Compound & Space group & Theory & Result \\
\hline
TaMo & P4/nmm & r2SCAN & volume 16.7 Å³ per atom \\
C12H16N3O2 & C2/c & r2SCAN+rVV10 shifted to the HSE06 gap & refractive index at long wavelengths 1.76; electronic permittivity 3.09; refractive index at 589 nm 1.82; birefringence at long wavelengths 0.391; birefringence at 589 nm 0.504; Abbe number 11 \\
I4/mcm AgAuF4(112) on Pnma YF3(101) & - & r2SCAN+rVV10 with HSE06 band edges & valence offset (film less substrate) 2.30 eV; conduction offset (film less substrate) -5.71 eV \\
Mg2Rh5B2Sb & P4/mbm & r2SCAN & quadrupole coupling size (B) 0.396 MHz; highest NQR line (B) 0.220 MHz; field gradient Vzz (Sb) 21.0 ×10²¹ V/m²; field gradient's asymmetry (Sb) 0.00; quadrupole coupling size (Sb) 276 MHz; highest NQR line (Sb) 82.9 MHz \\